According to DFT (r2SCAN), D022 Ni3Ta (I4/mmm) (at 300 K) (remark: metallic, and in good metals electrons carry most of the heat; the lattice part leaves out scattering by electrons, so may be too high) has an electronic thermal conductivity by Wiedemann Franz at 300 K of 76 W/(m K), a lattice thermal conductivity (a) of 15 W/(m K), a lattice thermal conductivity (b) of 15 W/(m K) and a lattice thermal conductivity (c) of 13 W/(m K).
At the DFT (r2SCAN) level, orthorhombic Al5Ag2Sr (Immm) (remark: metallic, and in good metals electrons carry most of the heat) shows an electronic thermal conductivity by Wiedemann Franz at 300 K of 55 W/(m K), a bulk over shear modulus of 1.66, a longitudinal sound speed of 5.47 km/s, a transverse sound speed of 3.16 km/s, a mean sound speed of 3.51 km/s, a Debye temperature of 386 K and a minimum lattice thermal conductivity of 0.90 W/(m K).
At the DFT (r2SCAN) level, cubic Zn2LaCa (Fm-3m) (remark: metallic, and in good metals electrons carry most of the heat) shows an electronic thermal conductivity by Wiedemann Franz at 300 K of 23 W/(m K), a bulk over shear modulus of 1.66, a longitudinal sound speed of 4.00 km/s, a transverse sound speed of 2.31 km/s, a mean sound speed of 2.56 km/s, a Debye temperature of 259 K and a minimum lattice thermal conductivity of 0.55 W/(m K).
According to DFT (r2SCAN), tetragonal AlPt5P (P4/mmm) (remark: metallic, and in good metals electrons carry most of the heat) has an electronic thermal conductivity by Wiedemann Franz at 300 K of 35 W/(m K), a bulk over shear modulus of 2.95, a longitudinal sound speed of 4.62 km/s, a transverse sound speed of 2.23 km/s, a mean sound speed of 2.51 km/s, a Debye temperature of 303 K and a minimum lattice thermal conductivity of 0.83 W/(m K).